Task: estimate the r2SCAN + spin-orbit coupling result for p-type conduction in gold aluminum sulfide AuAlS2 [R-3m, #166].
Answer: thermopower S with 1e+18 carriers/cm³ at 600 K 748 μV/K, thermopower S with 1e+19 carriers/cm³ at 600 K 550 μV/K, thermopower S with 1e+20 carriers/cm³ at 600 K 354 μV/K and thermopower S with 1e+21 carriers/cm³ at 600 K 179 μV/K

Task: estimate the r2SCAN + spin-orbit coupling result for holes in Y(SeO3)F [P21/c].
Answer: thermopower S with 1e+18 carriers/cm³ at 600 K 790 μV/K, thermopower S with 1e+19 carriers/cm³ at 600 K 592 μV/K, thermopower S with 1e+20 carriers/cm³ at 600 K 393 μV/K and thermopower S with 1e+21 carriers/cm³ at 600 K 194 μV/K